Task: estimate the r2SCAN result for Ti2GeO2 (No. 62).
Answer: magnetization M 0.00 μB per atom

Q: What does r2SCAN give for Nb3Ag5 (No. 12)?
A: The magnetization M is 0.00 μB per atom.

Task: estimate the r2SCAN+U result for PrCrO3 (Pnma) (remark: 4f moments left out).
Answer: magnetization M 0.00 μB per atom

Q: What does r2SCAN give for CoNi2B (No. 63)?
A: The magnetization M is 0.51 μB per atom.

Task: estimate the r2SCAN result for K4(O2)6Br (No. 204).
Answer: magnetization M 0.06 μB per atom

Q: What does r2SCAN give for La3Ni8Rh (R-3m)?
A: The magnetization M is 0.15 μB per atom.

Q: What does r2SCAN give for BaAlIrO6 (No. 149)?
A: The magnetization M is 0.00 μB per atom.

Q: What does r2SCAN+U give for DyCrO4 (No. 141) (remark: 4f moments left out)?
A: The magnetization M is 0.17 μB per atom.

Task: estimate the r2SCAN result for Zr6VTe2 (No. 189).
Answer: magnetization M 0.00 μB per atom

Q: What does r2SCAN+U+rVV10 give for AuCrF7 (No. 4)?
A: The magnetization M is 0.00 μB per atom.

Task: estimate the r2SCAN+U result for Be3Mn4Si3O12Te (No. 218).
Answer: magnetization M 0.00 μB per atom

Q: What does r2SCAN give for BaLa2FeN4 (No. 63)?
A: The magnetization M is 0.00 μB per atom.

Q: What does r2SCAN give for Ta6MnGa2 (No. 189)?
A: The magnetization M is 0.00 μB per atom.

Q: What does r2SCAN+rVV10 give for NaTlOsBr6 (P-31c)?
A: The magnetization M is 0.00 μB per atom.

Q: What does r2SCAN give for NbVNi6 (No. 25)?
A: The magnetization M is 0.00 μB per atom.

Q: What does r2SCAN give for Mn2VGa (No. 225)?
A: The magnetization M is 1.11 μB per atom.
When it is measured, the saturation moment per atom is 0.415 μB (L2_1).

Task: estimate the HSE06 result for Mg5Pd4Fe (P4/mmm).
Answer: magnetization M 0.29 μB per atom

Task: estimate the r2SCAN result for LaY2Ni9 (R-3m).
Answer: magnetization M 0.14 μB per atom

Q: What does r2SCAN+U+rVV10 give for RbCoBr3 (P63/mmc)?
A: The magnetization M is 0.00 μB per atom.

Task: estimate the r2SCAN result for Li2EuGeSe4 (No. 121).
Answer: magnetization M 0.00 μB per atom

Task: estimate the r2SCAN result for Lu3Mg2MnS8 (No. 166).
Answer: magnetization M 0.29 μB per atom

Task: estimate the r2SCAN result for Ni10Co7Fe6Si7O40 (No. 6) (remark: the magnetic order is undecided).
Answer: magnetization M 0.00 μB per atom

Task: estimate the HSE06 result for Ru4CoAu4 (No. 139) (-3.6% equibiaxial strain in (100)).
Answer: magnetization M 0.79 μB per atom

Q: What does PBEsol give for the FeCo8 (100) surface (No. 139) (11.1 Å thin film)?
A: The magnetization M is 1.76 μB per atom.